Calculations on NpTlBr4 (space group C2/c, no. 15) with r2SCAN+rVV10 shifted to the HSE06 gap yield a threshold energy for direct absorption of 1 per micrometer of 2.95 eV, a computed E_onset − Eg of 0.00 eV, a threshold energy for direct absorption of 10 per micrometer of 4.47 eV, an absorption coefficient at 589 nm from direct transitions of 0.00 per μm and an ideal solar cell efficiency for a 0.5 μm thick absorber with direct absorption only of 5.0 %.
Calculations on KUBr5 (space group C2/c) with r2SCAN+U shifted to the HSE06 gap yield a threshold energy for direct absorption of 1 per micrometer of 3.76 eV, a computed E_onset − Eg of 0.54 eV, a threshold energy for direct absorption of 10 per micrometer of 4.07 eV, an absorption coefficient at 589 nm from direct transitions of 0.00 per μm and an ideal solar cell efficiency for a 0.5 μm thick absorber with direct absorption only of 0.6 %.
With r2SCAN+rVV10 shifted to the HSE06 gap, we obtain for C16H12Cl2HgN4O2 (space group P-1) a threshold energy for direct absorption of 1 per micrometer of 3.48 eV, a computed E_onset − Eg of 0.62 eV, a threshold energy for direct absorption of 10 per micrometer of 3.53 eV, an absorption coefficient at 589 nm from direct transitions of 0.00 per μm and an ideal solar cell efficiency for a 0.5 μm thick absorber with direct absorption only of 1.1 %.
Calculations on BeMgO2 (space group Pna2_1, no. 33) with r2SCAN shifted to the HSE06 gap yield a threshold energy for direct absorption of 1 per micrometer of 6.60 eV, a computed E_onset − Eg of 0.05 eV, a threshold energy for direct absorption of 10 per micrometer of 7.14 eV, an absorption coefficient at 589 nm from direct transitions of 0.00 per μm and an ideal solar cell efficiency for a 0.5 μm thick absorber with direct absorption only of 0.0 %.